Calculated properties

Y2AuGe2 (space group P4/mbm) / r2SCAN meta-GGA / optical dielectric constant (real part, 633 nm): 7.1 / Im(ε) at 633 nm: 20
Ag4Ge2Te5 (space group R-3m) / r2SCAN+rVV10 / optical dielectric constant (real part, 633 nm): 15 / Im(ε) at 633 nm: 23
Ba3Pd4Bi2Sb2 (space group P-3m1) / r2SCAN+rVV10 / optical dielectric constant (real part, 633 nm): 0.33 / Im(ε) at 633 nm: 12
HfTcCoSn (space group F-43m) / r2SCAN meta-GGA / optical dielectric constant (real part, 633 nm): 10 / Im(ε) at 633 nm: 25
BaPdZnGe2 (space group I-4m2) / r2SCAN meta-GGA / optical dielectric constant (real part, 633 nm): 5.7 / Im(ε) at 633 nm: 17
Ti4NbIn3 (space group I4/mmm) / r2SCAN meta-GGA / optical dielectric constant (real part, 633 nm): 3.2 / Im(ε) at 633 nm: 27
Zr4Ru2In5 (space group P2/m) / r2SCAN meta-GGA / optical dielectric constant (real part, 633 nm): 0.40 / Im(ε) at 633 nm: 23
Cu3ZnTe4 (space group P-43m) / r2SCAN meta-GGA / optical dielectric constant (real part, 633 nm): -1.9 / Im(ε) at 633 nm: 1.4
Zr3NiRh2Ga3 (space group P-62m) / r2SCAN meta-GGA / optical dielectric constant (real part, 633 nm): 9.3 / Im(ε) at 633 nm: 27
PtIn (space group P6_3/mmc) / r2SCAN meta-GGA / optical dielectric constant (real part, 633 nm): -4.4 / Im(ε) at 633 nm: 14
MgHf12In3 (space group P4/mmm) / r2SCAN meta-GGA / optical dielectric constant (real part, 633 nm): -5.3 / Im(ε) at 633 nm: 24
CaZn17Al (space group R3m) / r2SCAN meta-GGA / optical dielectric constant (real part, 633 nm): -26 / Im(ε) at 633 nm: 34
HfRhZn11 (space group C2/m) / r2SCAN meta-GGA / optical dielectric constant (real part, 633 nm): -3.5 / Im(ε) at 633 nm: 18
ordered LaGe1.5Si0.5 (space group Imm2) / r2SCAN meta-GGA / optical dielectric constant (real part, 633 nm): -7.1 / Im(ε) at 633 nm: 19
Zr5Ru4Al (space group P4/mmm) / r2SCAN meta-GGA / optical dielectric constant (real part, 633 nm): 5.5 / Im(ε) at 633 nm: 26
Ag3BS4 (space group Pmn2_1) / r2SCAN meta-GGA / optical dielectric constant (real part, 633 nm): -0.47 / Im(ε) at 633 nm: 2.4